DFT results

* Cu3O2 (R-3m, rhombohedral): DFT-r2SCAN unit cell volume (hexagonal axes, 15 atoms) 188.2 Å³
* B3AlAs4 (Amm2, orthorhombic): PET-OMat-S (machine-learned potential) unit cell volume 262.4 Å³, number of formula units Z 2
* Rb16Hg7ZnF32 (Pmmm, orthorhombic): r²SCAN0 unit cell volume 1107 Å³, number of atoms in the cell 56
* C15 ZrIr2: WC unit cell volume (Z = 8) 397.9 Å³
* HgInAlTe4 (I-4, tetragonal): DFT-HSE06 unit cell volume (Z = 2) 487.6 Å³
* fcc calcium (Fm-3m, cubic): MS2 unit cell volume 168.8 Å³, number of atoms in the cell 4
* Rb4La3AcSe8 (R-3m): r²SCAN+rVV10 unit cell volume (hexagonal axes, 48 atoms) 1642 Å³
* Ga4AlAs4Sb (Cm, monoclinic): GFN1-xTB (tight binding) unit cell volume 488.9 Å³, number of atoms in the cell 20, volume per atom 24.44 Å³
* Fe3Rh2Pd (P4/mmm, tetragonal): DFT-r2SCAN unit cell volume 81.72 Å³, number of formula units Z 1
* K2Co2O5 (Cmcm, orthorhombic): DFT-r2SCAN unit cell volume 679.7 Å³, number of atoms in the cell 36
* Ba3SrPb3Si (Imm2, orthorhombic): DFT-r2SCAN unit cell volume (Z = 2) 608.3 Å³
* Mg2Y2MnS6 (C2/m): MACE-MPA-0 (machine-learned potential) unit cell volume (22 atoms) 469.2 Å³
* LaRuSn (Pnma, orthorhombic): DFT-r2SCAN unit cell volume 280.0 Å³, number of formula units Z 4
* In4Sb3P (Pmm2, orthorhombic): DFT-HSE06 unit cell volume 259.8 Å³, number of atoms in the cell 8
* RuOsVO6 (P4_2nm, tetragonal): DFT-r2SCAN unit cell volume 187.6 Å³, number of atoms in the cell 18
* SnSiO4 (Cmmm, orthorhombic): AM05 unit cell volume 121.7 Å³, number of atoms in the cell 12, volume per atom 10.14 Å³